First-principles data

rock-salt mercury oxide, started as rocksalt / MS-PBEl / formation energy -0.01 eV per atom [lab value: HgO (yellow, Pnma): formation enthalpy = -90 kJ/mol (298 K)]
Gd3Ga5O12(110)/La2O2Te(103) / r2SCAN+rVV10 with HSE06 band edges (remark: 4f levels left out) / VBO (Gd3Ga5O12 − La2O2Te) -2.78 eV / CBO (Gd3Ga5O12 − La2O2Te) -0.20 eV
Rh2GaAl (Fm-3m) / DFT (r2SCAN) / Fermi-level density of states 0.25 per eV per atom
Bi1 Ca1 (C2/m) / r2SCAN+rVV10 / average QTAIM atomic volume of Ca 15.8 Å^3 / average QTAIM atomic volume of Bi 47.2 Å^3
Cu2AgIn3 (Pmma) / DFT (r2SCAN) / density ρ 8.09 g/cm³ / energy relative to competing phases 39 meV/atom / crystal binding energy relative to isolated atoms 3.00 eV per atom / N(EF) 0.31 per eV per atom
TaNbGe2As2 (P4mm) / DFT (r2SCAN) / shear modulus 99.6 GPa / tensile modulus 246 GPa / Poisson's ratio ν 0.23 / density ρ 9.28 g/cm³ / bulk modulus −V(∂P/∂V) 153 GPa / universal anisotropic index 0.19
Dy2 O1 S2 (Pnma), S-site vacancy, site 4c at 0.4 0.25 0.01 / DD-RSH-CAM (remark: further charges may be stable; 4f levels left out) / (2+/+) thermodynamic transition level above the valence band edge 2.37 eV / (2+/+) thermodynamic transition level below the conduction band edge 1.22 eV / (+/0) thermodynamic transition level above the valence band edge 3.03 eV / (+/0) thermodynamic transition level below the conduction band edge 0.56 eV
Mg3 O4 V1 (Cmmm), at 300 K / r2SCAN+U / single-grain lattice thermal conductivity κl (a axis, 100 nm grain) 17 W/mK / b-axis lattice thermal conductivity of a single 100 nm grain 15 W/mK / single-grain lattice thermal conductivity κl (c axis, 100 nm grain) 22 W/mK
Cd1 K6 O4 (P6_3mc) / hybrid DFT (HSE06) / high-frequency relative permittivity 2.95 / refractive index (RI) 1.72 / birefringence 0.007 / normal-incidence reflectance below the band gap 0.070 / αel 20.2 Å³ per formula unit
Gd1 Ir2 Si2 (I4/mmm) / rev-vdW-DF2+U+SOC / computed electronic band gap 0.00 eV
C30H28CuN8O6S2 (P-1) / r2SCAN+rVV10 / Vzz at the Cu nucleus -11.4 ×10²¹ V/m² / ηQ(Cu) 0.34 / Cu quadrupolar coupling magnitude 60.7 MHz / Cu NQR frequency ν_NQR (highest line) 30.9 MHz / Vzz at the S nucleus 20.5 ×10²¹ V/m² / ηQ(S) 0.07
Cl8 Cs1 Fe2 Pd1 (C2/m) / hybrid DFT (HSE06) / computed electronic band gap 1.63 eV